{"formula": "Ta3Nb4Ru", "sg": "P4/mmm", "xc": "r²SCAN", "energy above the ground-state hull [meV/atom]": 58, "cohesive energy [eV atom⁻¹]": 7.10, "N(E_F) [per eV per atom]": 0.92, "unrenormalized Sommerfeld coefficient γ_0 [mJ/(mol K²)]": 17.28, "volumetric mass density [g/cm3]": 12.12, "heat of formation with spin-orbit effects included [eV atom⁻¹]": -0.121}
{"formula": "Ag3 Ga1 La2", "sg": "Imm2, no. 44", "xc": "r²SCAN", "energy above the ground-state hull [meV/atom]": 83, "cohesive energy [eV atom⁻¹]": 3.57, "N(E_F) [per eV per atom]": 0.66, "unrenormalized Sommerfeld coefficient γ_0 [mJ/(mol K²)]": 9.36, "volumetric mass density [g/cm3]": 7.33}
{"formula": "Ag1 Pd8 Si2", "sg": "Immm, no. 71", "xc": "r²SCAN", "energy above the ground-state hull [meV/atom]": 78, "cohesive energy [eV atom⁻¹]": 4.47, "N(E_F) [per eV per atom]": 0.36, "unrenormalized Sommerfeld coefficient γ_0 [mJ/(mol K²)]": 9.2, "volumetric mass density [g/cm3]": 10.34}
{"formula": "SrPd4Bi2", "sg": "P42/mnm", "xc": "r²SCAN", "energy above the ground-state hull [meV/atom]": 37, "cohesive energy [eV atom⁻¹]": 3.72, "N(E_F) [per eV per atom]": 0.41, "unrenormalized Sommerfeld coefficient γ_0 [mJ/(mol K²)]": 6.79, "volumetric mass density [g/cm3]": 10.3, "heat of formation with spin-orbit effects included [eV atom⁻¹]": -0.437}
{"formula": "Ni2Zn2Al", "sg": "Imma", "xc": "r²SCAN", "energy above the ground-state hull [meV/atom]": 62, "cohesive energy [eV atom⁻¹]": 3.51, "N(E_F) [per eV per atom]": 0.38, "unrenormalized Sommerfeld coefficient γ_0 [mJ/(mol K²)]": 4.50, "volumetric mass density [g/cm3]": 6.89}
{"formula": "Co1 Cu1 Ni2", "sg": "R3m, no. 160", "xc": "r²SCAN", "energy above the ground-state hull [meV/atom]": 45, "cohesive energy [eV atom⁻¹]": 4.45, "N(E_F) [per eV per atom]": 0.84, "unrenormalized Sommerfeld coefficient γ_0 [mJ/(mol K²)]": 7.96, "volumetric mass density [g/cm3]": 9.23}
{"formula": "Cu8 In1 Mg3", "sg": "P3m1, no. 156", "xc": "r²SCAN", "energy above the ground-state hull [meV/atom]": 3, "cohesive energy [eV atom⁻¹]": 3.34, "N(E_F) [per eV per atom]": 0.36, "unrenormalized Sommerfeld coefficient γ_0 [mJ/(mol K²)]": 10.3, "volumetric mass density [g/cm3]": 6.83}
{"formula": "K4 S8 Sc3 U1", "sg": "R3̄m, no. 166", "xc": "r²SCAN", "energy above the ground-state hull [meV/atom]": 18, "cohesive energy [eV atom⁻¹]": 4.75, "N(E_F) [per eV per atom]": 0.08, "unrenormalized Sommerfeld coefficient γ_0 [mJ/(mol K²)]": 3.2, "volumetric mass density [g/cm3]": 3.39, "heat of formation with spin-orbit effects included [eV atom⁻¹]": -1.956}
{"formula": "KH2Te", "sg": "Cmcm", "xc": "r²SCAN", "energy above the ground-state hull [meV/atom]": 81, "cohesive energy [eV atom⁻¹]": 2.38, "N(E_F) [per eV per atom]": 0.07, "unrenormalized Sommerfeld coefficient γ_0 [mJ/(mol K²)]": 0.64, "volumetric mass density [g/cm3]": 2.97, "heat of formation with spin-orbit effects included [eV atom⁻¹]": -0.426}
{"formula": "LiBaCu2P2", "sg": "P-3m1", "xc": "r²SCAN", "energy above the ground-state hull [meV/atom]": 21, "cohesive energy [eV atom⁻¹]": 3.73, "N(E_F) [per eV per atom]": 0.41, "unrenormalized Sommerfeld coefficient γ_0 [mJ/(mol K²)]": 5.76, "volumetric mass density [g/cm3]": 5.23}
{"formula": "W4Ni2C", "sg": "Fd-3m", "xc": "r²SCAN", "energy above the ground-state hull [meV/atom]": 2, "cohesive energy [eV atom⁻¹]": 7.04, "N(E_F) [per eV per atom]": 0.53, "unrenormalized Sommerfeld coefficient γ_0 [mJ/(mol K²)]": 8.68, "volumetric mass density [g/cm3]": 16.15, "heat of formation with spin-orbit effects included [eV atom⁻¹]": -0.061}
{"formula": "Mn1 Zr2", "sg": "P3̄m1, no. 164", "xc": "r²SCAN", "energy above the ground-state hull [meV/atom]": 169, "cohesive energy [eV atom⁻¹]": 4.79, "N(E_F) [per eV per atom]": 0.67, "unrenormalized Sommerfeld coefficient γ_0 [mJ/(mol K²)]": 4.77, "volumetric mass density [g/cm3]": 6.47}
{"formula": "C5 Nb5 Sc1", "sg": "C2/m, no. 12", "xc": "r²SCAN", "energy above the ground-state hull [meV/atom]": 40, "cohesive energy [eV atom⁻¹]": 7.45, "N(E_F) [per eV per atom]": 0.33, "unrenormalized Sommerfeld coefficient γ_0 [mJ/(mol K²)]": 8.6, "volumetric mass density [g/cm3]": 7.01}
{"formula": "Rh4GeSi3", "sg": "Pm", "xc": "r²SCAN", "energy above the ground-state hull [meV/atom]": 10, "cohesive energy [eV atom⁻¹]": 5.72, "N(E_F) [per eV per atom]": 0.32, "unrenormalized Sommerfeld coefficient γ_0 [mJ/(mol K²)]": 6.00, "volumetric mass density [g/cm3]": 8.43}
{"formula": "Ba2 O6 Pa1 Zn1", "sg": "Fm3̄m, no. 225", "xc": "r²SCAN", "energy above the ground-state hull [meV/atom]": 52, "cohesive energy [eV atom⁻¹]": 5.81, "N(E_F) [per eV per atom]": 0.28, "unrenormalized Sommerfeld coefficient γ_0 [mJ/(mol K²)]": 6.7, "volumetric mass density [g/cm3]": 7.39, "heat of formation with spin-orbit effects included [eV atom⁻¹]": -2.941}
{"formula": "NbPtCu", "sg": "P-6m2", "xc": "r²SCAN", "energy above the ground-state hull [meV/atom]": 47, "cohesive energy [eV atom⁻¹]": 5.76, "N(E_F) [per eV per atom]": 0.65, "unrenormalized Sommerfeld coefficient γ_0 [mJ/(mol K²)]": 4.59, "volumetric mass density [g/cm3]": 13.12, "heat of formation with spin-orbit effects included [eV atom⁻¹]": -0.426}